First-principles data

crystal & space group & theory & result & measured \\
\hline
Ca$_2$Se$_4$Si & Pnma, no. 62 & r2SCAN+rVV10 shifted to the HSE06 gap & refractive index n$_a$ at 589 nm 2.29; b-axis refractive index at 589 nm 2.28; refractive index at 589 nm for light polarized along c 2.34 & - \\
MoO$_4$Zn & P2$_1$/c, no. 14 & r2SCAN shifted to the HSE06 gap & refractive index n at 589 nm for polarisation normal to (100) 2.04; b-axis refractive index at 589 nm 2.06; refractive index at 589 nm for light polarized along c 2.07 & - \\
BaCu$_2$Ge$_2$O$_7$ & Pnma, no. 62 & r2SCAN shifted to the HSE06 gap & refractive index n$_a$ at 589 nm 1.78; b-axis refractive index at 589 nm 1.84; refractive index at 589 nm for light polarized along c 1.98 & - \\
ZrF4 & C2/c & r2SCAN shifted to the HSE06 gap & refractive index at 589 nm for light polarized at 55° to a 1.58; b-axis refractive index at 589 nm 1.62; index of refraction at 589 nm for light polarized 19° from the c-axis 1.63 & refractive index 1.59 (monoclinic, at 589 nm) \\
CSeY$_2$ & P6$_3$/mmc, no. 194 & r2SCAN shifted to the HSE06 gap & ordinary refractive index at 589 nm 3.11; refractive index at 589 nm for light polarized along c 3.61 & - \\
BaO$_6$S$_2$Sr & C2/c, no. 15 & r2SCAN shifted to the HSE06 gap & index of refraction at 589 nm for light polarized 29° from the c-axis 1.68; refractive index at 589 nm for light polarized at 47° to a 1.77; b-axis refractive index at 589 nm 1.78 & - \\
AgCrHfS$_4$ & Imma, no. 74 & r2SCAN shifted to the HSE06 gap & refractive index n$_a$ at 589 nm 3.40; b-axis refractive index at 589 nm 3.43; refractive index at 589 nm for light polarized along c 3.27 & - \\
Ba$_2$CuF$_{14}$MgMn$_2$ & P-1, no. 2 & r2SCAN+U shifted to the HSE06 gap & index of refraction at 589 nm for light polarized 27° from the c-axis 1.55; refractive index at 589 nm for light polarized at 8° to a 1.57; index of refraction at 589 nm along a principal axis tilted 37° from b 1.59 & - \\
Cl$_6$CsLiRu & P312, no. 149 & r2SCAN+rVV10 shifted to the HSE06 gap & ordinary refractive index at 589 nm 1.41; refractive index at 589 nm for light polarized along c 1.89 & - \\
CaY2Si3O10 & P-1 & r2SCAN shifted to the HSE06 gap & index of refraction at 589 nm along a principal axis tilted 19° from b 1.72; index of refraction at 589 nm for light polarized 35° from the c-axis 1.73; refractive index at 589 nm for light polarized at 41° to a 1.74 & - \\
MgO$_6$Si$_2$Zn & C2/c, no. 15 & r2SCAN shifted to the HSE06 gap & refractive index at 589 nm for light polarized at 12° to a 1.65; b-axis refractive index at 589 nm 1.66; index of refraction at 589 nm for light polarized 33° from the c-axis 1.69 & - \\
Ag$_8$Se$_6$Te & Pmn2$_1$, no. 31 & r2SCAN shifted to the HSE06 gap & refractive index n$_a$ at 589 nm 3.96; b-axis refractive index at 589 nm 3.73; refractive index at 589 nm for light polarized along c 3.78 & - \\
Na2AuF8 & C2/m & r2SCAN shifted to the HSE06 gap & b-axis refractive index at 589 nm 1.60; refractive index at 589 nm for light polarized at 26° to a 1.63; index of refraction at 589 nm for light polarized 48° from the c-axis 1.80 & - \\
C26H32Cd2N6O12 & P-1 & r2SCAN+rVV10 shifted to the HSE06 gap & refractive index at 589 nm for light polarized at 25° to a 1.54; index of refraction at 589 nm for light polarized 28° from the c-axis 1.85; index of refraction at 589 nm along a principal axis tilted 49° from b 1.87 & - \\
C10H18CuN4O14P4 & P-1 & r2SCAN+rVV10 shifted to the HSE06 gap & refractive index at 589 nm for light polarized at 29° to a 1.58; index of refraction at 589 nm for light polarized 14° from the c-axis 1.68; index of refraction at 589 nm along a principal axis tilted 28° from b 1.71 & - \\
AsO$_6$SbSr & P312, no. 149 & r2SCAN shifted to the HSE06 gap & ordinary refractive index at 589 nm 1.83; refractive index at 589 nm for light polarized along c 1.78 & - \\
BiHfSbO6 & P-31c & r2SCAN shifted to the HSE06 gap & ordinary refractive index at 589 nm 2.19; refractive index at 589 nm for light polarized along c 2.14 & - \\
Sc2Se3 & C2/m & r2SCAN shifted to the HSE06 gap & index of refraction at 589 nm for light polarized 8° from the c-axis 3.25; b-axis refractive index at 589 nm 3.29; RI at 589 nm (almost normal to the bc plane) 3.34 & - \\
F$_8$Rb$_2$Xe & Imm2, no. 44 & r2SCAN shifted to the HSE06 gap & refractive index n$_a$ at 589 nm 1.72; b-axis refractive index at 589 nm 1.74; refractive index at 589 nm for light polarized along c 1.70 & - \\
LiVMoO6 & Cm & r2SCAN shifted to the HSE06 gap & index of refraction at 589 nm for light polarized 4° from the c-axis 2.16; b-axis refractive index at 589 nm 2.17; RI at 589 nm (almost normal to the bc plane) 2.43 & - \\
CuF$_2$·2H$_2$O & C2/m, no. 12 & r2SCAN+rVV10 shifted to the HSE06 gap & refractive index at 589 nm for light polarized at 36° to a 1.42; b-axis refractive index at 589 nm 1.53; index of refraction at 589 nm for light polarized 53° from the c-axis 1.57 & refractive index 1.502 (monoclinic, at 589 nm, least principal value) \\
C$_5$H$_8$O$_5$ & C2, no. 5 & r2SCAN+rVV10 shifted to the HSE06 gap & b-axis refractive index at 589 nm 1.53; refractive index at 589 nm for light polarized at 38° to a 1.58; index of refraction at 589 nm for light polarized 48° from the c-axis 1.58 & - \\
KO$_5$Sr$_2$U & Immm, no. 71 & r2SCAN+U shifted to the HSE06 gap & refractive index n$_a$ at 589 nm 1.86; b-axis refractive index at 589 nm 1.85; refractive index at 589 nm for light polarized along c 1.94 & - \\
GdLaO$_8$V$_2$ & I-4m2, no. 119 & r2SCAN shifted to the HSE06 gap & ordinary refractive index at 589 nm 2.02; refractive index at 589 nm for light polarized along c 2.19 & - \\